{"compound": "ZrGe", "space_group": "Cmcm", "system": "temperature: 300", "method": "PET-OMAD, anharmonic (SCPH), at 300 K, on a structure that the potential relaxed and DFT didn't", "volume at 300 K from SCPH with a machine-learned potential [Å³/atom]": 18.52, "S_vib (300 K, SCPH, MLIP) [J/(mol K)]": 63.0}